Calculated properties

Cm6IrCl11 (C2/m, no. 12) by r2SCAN+rVV10 → M$_{tot}$ 0.00 μB per formula unit